First-principles data

When the Sr-Ag-Sn compound Sr2Ag3Sn [Cm] is calculated with r2SCAN meta-GGA, the mean Sr Bader volume is 20.6 Å³, the mean Ag Bader volume is 28.3 Å³ and the mean Sn Bader volume is 33.5 Å³. We ran r2SCAN+rVV10 on Sr2CuSbP [Cmc21] and found that its mean Sr Bader volume is 20.4 Å³, its mean Cu Bader volume is 18.4 Å³, its mean Sb Bader volume is 46.0 Å³ and its mean P Bader volume is 31.2 Å³. We ran r2SCAN+rVV10 on BaTiTe3 (barium titanium telluride) [C222_1] and found that its mean Ba Bader volume is 29.4 Å³, its mean Ti Bader volume is 10.9 Å³ and its mean Te Bader volume is 39.5 Å³. We ran r2SCAN+rVV10 on Cl1 P5 Sr8 [I-4] and found that its mean Sr Bader volume is 20.2 Å³, its mean P Bader volume is 39.9 Å³ and its mean Cl Bader volume is 32.6 Å³.